Simulation summary

Calculations on BaTi2F10 (C2/c) with r²SCAN yield a rms displacement along one axis at 0 K (Ba) of 0.039 Å, a rms displacement along one axis at 0 K (Ti) of 0.041 Å and a rms displacement along one axis at 0 K (F) of 0.067 Å.

With r²SCAN+D3(BJ), we obtain for a sheet of V2Sn3Se10 (C2/m) (1 layer) a cleavage energy of 0.33 J/m2.